DFT results

According to G0W0 from r2SCAN, with spin-orbit coupling where it matters, averaged at 300 K, over all directions, TiSi<sub>39</sub>C<sub>40</sub> (Pm) (start: r²SCAN, carriers: holes) has a mean hole mass by G0W0 of 1.67 mₑ.